DFT results

formula  space group  system  theory  result
Ba3(VO)2(PO4)4  P-1  at 300 K  r2SCAN  median group velocity vg of the heat carriers in the most thermally resistive direction 1.4 km/s; median relaxation time of heat-carrying phonons along the lowest-κ direction 3.4 ps
hexagonal AuInS₂  P6₃/mmc  absolute temperature 600 K  r2SCAN  median phonon group velocity (heat-carrying modes, κ_max direction) 2.2 km/s; τ_median of heat carriers along the axis of largest κ 13 ps
ekanite (Ca₂ThSi₈O₂₀)  -  absolute temperature 300 K  r2SCAN  median group velocity of heat-carrying phonons 2.0 km/s
monoclinic RbLi₂Ga₂(BO₃)₃  P2/c  absolute temperature 300 K  r2SCAN  median group velocity of heat-carrying phonons 2.2 km/s
CsCa(CO3)F  P-62m  at 300 K  r2SCAN  median group velocity of heat-carrying phonons 2.4 km/s
monoclinic K₂Ti₄O₉ (potassium tetratitanate)  C2/m  absolute temperature 600 K  r2SCAN  median phonon group velocity (heat-carrying modes, κ_max direction) 2.2 km/s; τ_median of heat carriers along the axis of largest κ 0.48 ps
monoclinic RbAu(SeO₄)₂  C2/m  absolute temperature 300 K  r2SCAN  median phonon group velocity (heat-carrying modes, κ_max direction) 2.0 km/s
rhombohedral CoMn₃O₈  R3̄m  absolute temperature 300 K  r2SCAN+U+rVV10  median phonon group velocity (heat-carrying modes, κ_max direction) 4.3 km/s; τ_median of heat carriers along the axis of largest κ 17 ps
monoclinic CaGe₄O₉  C2  absolute temperature 300 K  r2SCAN  median phonon group velocity (heat-carrying modes, κ_max direction) 2.7 km/s; τ_median of heat carriers along the axis of largest κ 6.4 ps
BaGeSiS4  P21/m  at 300 K  r2SCAN+rVV10  median phonon group velocity (heat-carrying modes, κ_max direction) 1.8 km/s; τ_median of heat carriers along the axis of largest κ 9.7 ps
trigonal SrPt₂O₆  P3̄1m  absolute temperature 600 K  r2SCAN  median group velocity vg of the heat carriers in the most thermally resistive direction 1.2 km/s; median relaxation time of heat-carrying phonons along the lowest-κ direction 7.3 ps
BiAlO3  Pmc21  at 300 K  r2SCAN  median phonon group velocity (heat-carrying modes, κ_max direction) 2.5 km/s; τ_median of heat carriers along the axis of largest κ 8.4 ps
orthorhombic SrDy₂O₄  Pnma  absolute temperature 300 K  r2SCAN  median phonon group velocity (heat-carrying modes, κ_max direction) 2.0 km/s; τ_median of heat carriers along the axis of largest κ 5.4 ps
Ba2CaGa2P4  C2/m  at 300 K  r2SCAN+rVV10  median group velocity vg of the heat carriers in the most thermally resistive direction 1.7 km/s; median relaxation time of heat-carrying phonons along the lowest-κ direction 15 ps
In2CrTe4  P-3m1  at 300 K  r2SCAN+rVV10  median group velocity vg of the heat carriers in the most thermally resistive direction 0.79 km/s; median relaxation time of heat-carrying phonons along the lowest-κ direction 51 ps
tetragonal CaSmCuO₃Cl  P4/nmm  absolute temperature 300 K  r2SCAN  median group velocity vg of the heat carriers in the most thermally resistive direction 1.1 km/s; median relaxation time of heat-carrying phonons along the lowest-κ direction 2.9 ps